[r²SCAN] hexagonal NdAuIn (space group P-62m): average vacancy-set energy = 1.34 eV
[r²SCAN] FeCoNi3 (space group Cmcm): average vacancy-set energy = 1.74 eV
[r²SCAN] WSi (space group P213): average vacancy-set energy = 1.89 eV
[r²SCAN] tetragonal MnRu5Ga4 (space group P4/mmm): average vacancy-set energy = 0.98 eV
[r²SCAN] monoclinic Li3BaIn9 (space group C2/m): average vacancy-set energy = 0.27 eV